According to PBEsol+DMFT at 600 K with a fixed double counting, paramagnetic, Ti$_{3}$GaC$_{2}$ MAX phase has a paramagnet's gap by DMFT of 0.0 eV, a mass enhancement by DMFT of 1.11, an electronic heat capacity coefficient γ by DMFT, per formula unit of 4.9 mJ/(mol K²), an instantaneous local moment by DMFT of 1.532 μB and a lasting local moment by DMFT of 0.06 μB.
According to PBEsol+DMFT at 600 K with a fixed double counting, paramagnetic, SmCrCoSi2 (P4/nmm) (double counting: fixed, bands: pbesol, kelvin: 600) (remark: 4f levels left out; 4f moments left out) has a paramagnet's gap by DMFT of 0.0 eV, a lasting local moment by DMFT of 2.63 μB and an instantaneous local moment by DMFT of 3.17 μB.
At the r2SCAN+DMFT at 600 K with a fixed double counting, paramagnetic level, CaMnC (P4/nmm) (double counting: fixed, kelvin: 600) shows a paramagnet's gap by DMFT of 0.0 eV and a largest instantaneous local moment along one axis by DMFT of 1.96 μB.
According to PBEsol+DMFT at 600 K with J = 0.74 eV, paramagnetic, Cr$_{2}$TiNb$_{16}$VO$_{14}$ (P4/mmm) (j: 0.74, double counting: following, bands: pbesol, kelvin: 600) has a paramagnet's gap by DMFT of 0.0 eV, a mass enhancement by DMFT of 1.54, an electronic heat capacity coefficient γ by DMFT, per formula unit of 100.6 mJ/(mol K²), a paramagnet's largest lasting local moment along one axis by DMFT of 1.40 μB and a largest instantaneous local moment along one axis by DMFT of 2.53 μB.
At the PBEsol+DMFT at 600 K, paramagnetic level, Mn$_{2}$Hf$_{3}$MoN$_{3}$ (Cmme) (double counting: following, bands: pbesol, kelvin: 600) shows a paramagnet's gap by DMFT of 0.0 eV, a mass enhancement by DMFT of 3.06, an electronic heat capacity coefficient γ by DMFT, per formula unit of 33.6 mJ/(mol K²), a lasting local moment by DMFT of 1.82 μB and an instantaneous local moment by DMFT of 2.71 μB.
According to PBEsol+DMFT at 600 K with J = 0.3 eV and a fixed double counting, paramagnetic, TiVN$_{2}$ (I4$_{1}$/amd) (j: 0.3, double counting: fixed, bands: pbesol, kelvin: 600) has a paramagnet's gap by DMFT of 0.0 eV, a mass enhancement by DMFT of 1.40, an electronic heat capacity coefficient γ by DMFT, per formula unit of 9.2 mJ/(mol K²), a paramagnet's largest lasting local moment along one axis by DMFT of 0.37 μB and a largest instantaneous local moment along one axis by DMFT of 1.66 μB.
According to r2SCAN+DMFT at 600 K with a fixed double counting, paramagnetic, ilmenite nickel titanate has a paramagnet's gap by DMFT of 3.8 eV, an instantaneous local moment by DMFT of 1.861 μB and a lasting local moment by DMFT of 1.81 μB.
According to r2SCAN+DMFT at 600 K with a fixed double counting, paramagnetic, ErNbSi (I4/mmm) (double counting: fixed, bands: r2scan, kelvin: 600) (remark: 4f levels left out; 4f moments left out) has a paramagnet's gap by DMFT of 0.0 eV, a mass enhancement by DMFT of 1.03, an electronic heat capacity coefficient γ by DMFT, per formula unit of 9.1 mJ/(mol K²), a paramagnet's largest lasting local moment along one axis by DMFT of 0.13 μB and a largest instantaneous local moment along one axis by DMFT of 1.71 μB.
According to PBEsol+DMFT at 600 K with a fixed double counting, paramagnetic, Ta$_{3}$AlC$_{2}$ MAX phase has a paramagnet's gap by DMFT of 0.0 eV, a mass enhancement by DMFT of 1.06, an electronic heat capacity coefficient γ by DMFT, per formula unit of 1.1 mJ/(mol K²), an instantaneous local moment by DMFT of 1.667 μB and a lasting local moment by DMFT of 0.07 μB.
According to r2SCAN+DMFT at 600 K, paramagnetic, Nb$_{4}$VN$_{6}$ (P$\bar{3}$1m) (double counting: following, bands: r2scan, kelvin: 600) has a paramagnet's gap by DMFT of 0.0 eV.
At the PBEsol+DMFT at 600 K with a fixed double counting, paramagnetic level, Ti3Mn5Al (C2/m) (double counting: fixed, bands: pbesol, kelvin: 600) shows a paramagnet's gap by DMFT of 0.0 eV, a mass enhancement by DMFT of 2.00, an electronic heat capacity coefficient γ by DMFT, per formula unit of 52.4 mJ/(mol K²), a paramagnet's largest lasting local moment along one axis by DMFT of 1.08 μB and a largest instantaneous local moment along one axis by DMFT of 2.35 μB.
At the r2SCAN+DMFT at 600 K with a fixed double counting, paramagnetic level, La$_{4}$Co$_{4}$Tl (Cmc2$_{1}$) (double counting: fixed, bands: r2scan, kelvin: 600) shows a paramagnet's gap by DMFT of 0.0 eV, a paramagnet's largest lasting local moment along one axis by DMFT of 0.70 μB and a largest instantaneous local moment along one axis by DMFT of 1.53 μB.